Calculated properties

* Ga$_2$Ba$_4$NaB$_8$O$_{18}$Br$_3$ [P4$_2$nm, tetragonal]: r2SCAN meta-GGA d$_h$ 1.8 pC/N, minimum principal piezoelectric strain coefficient for a field along the polar axis -0.5 pC/N, largest shear piezoelectric strain constant 3.0 pC/N, highest piezoelectric coupling k² for thickness-shear vibration 0.5 %